{"formula": "Si: the Si(001) surface with 4 Ge added, structure 98ad65", "xc": "r2SCAN", "energy from the start [eV]": -2.66}